Calculated properties

crystal & space group & theory & MLIP-predicted specific heat at constant pressure at 300 K [J/(mol K)] \\
\hline
AsNb$_3$Te$_3$ & P6$_3$/m & a learned potential, quasi-harmonic to first order, at constant pressure, on a structure that the potential relaxed and DFT didn't & 166.6 \\